DFT results

We ran r2SCAN+rVV10 on the Os(0001)–N-terminated TaN(11−21) (ε-TaN structure) interface and found that its work of separation is 3.12 J m⁻², its W_ad (capped at 2γ_metal) is 3.12 J m⁻², its θ_c is 98 deg and its separation between the metal and substrate slabs is 1.36 Å. When Au5Mg4Sr in P4/mmm, #123 is calculated with DFT (r2SCAN), the Sr-4d N(E_F) per eV per Sr atom is 0.63 and the Au-5d N(E_F) per eV per Au atom is 0.051. We ran a calculation of effective masses (r2SCAN on HSE06's structure, without spin-orbit coupling) on Ga2GeO5 in Cmcm, #63 and found that its splitting between the spin-up and spin-down conduction band minima is 0.00 eV, its energy separation to the next conduction band at the CBM is 2.40 eV, its minimum splitting between the top two valence bands near the VBM is 0.00 eV, its lowest hole effective mass in any crystal direction is 0.99 m₀, its highest hole effective mass in any crystal direction is 4.30 m₀ and its energy separation between the VBM and the opposite-spin valence band edge is 0.00 eV. We ran DFT (r2SCAN) on BaPd4Si12 in Im-3 and found that its bare plasma frequency ω_pl is 3.88 eV, its Fermi-surface rms average of v_F is 4.49 ×10⁵ m/s and its product of electrical resistivity ρ and carrier mean free path λ is 15.7 ×10⁻¹⁶ Ω m². When Ag3Ba2In4Pt in P-4m2, #115 is calculated with DFT (r2SCAN), the Ba-5d N(E_F) per eV per Ba atom is 0.62, the Pt-5d N(E_F) per eV per Pt atom is 0.27, the Ag-4d N(E_F) per eV per Ag atom is 0.066, the In-5s N(E_F) per eV per In atom is 0.065 and the In-5p N(E_F) per eV per In atom is 0.77. When FO4Sm3 in R-3m, #166 is calculated with hybrid DFT (HSE06) (remark: 4f levels left out), the calculated minimum direct energy gap is 5.93 eV. When GeNi6Si in P4/mmm, #123 is calculated with r2SCAN+rVV10, the calculated band gap is 0.00 eV. We ran DFT (r2SCAN) on NiPd3S4 in P4_2/m, #84 and found that its r.m.s. amplitude of thermal vibration of Ni along the c-axis at T = 298 K is 0.071 Å, its root mean square atomic displacement (Ni, ⊥ c, 298 K) is 0.079 Å, its r.m.s. amplitude of thermal vibration of Pd along the c-axis at T = 298 K is 0.076 Å, its root mean square atomic displacement (Pd, ⊥ c, 298 K) is 0.078 Å, its r.m.s. amplitude of thermal vibration of S along the c-axis at T = 298 K is 0.073 Å and its root mean square atomic displacement (S, ⊥ c, 298 K) is 0.077 Å. We ran DFT (r2SCAN) on AlRu3Sc2(100) in Cmmm, #65 (6.5 Å thick film) and found that its mean nearest-neighbour distance is 2.648 Å, its slab thickness d between the centres of the outermost atoms is 4.360 Å and its minimum atomic pair distance r_min is 2.614 Å. When Pr3Ni4Ge4 in Immm is calculated with DFT (r2SCAN), the phonon cutoff energy is 32 meV. We ran hybrid DFT (HSE06) on CoCuIn3(11-20) in P3m1, #156 (4.4 Å thick film) and found that its calculated band gap is 0.00 eV. We ran DFT (r2SCAN) on AuH2Rb in I4/mcm, #140 and found that its magnitude of the H quadrupole coupling constant is 0.074 MHz and its highest NQR transition frequency for H is 0.056 MHz.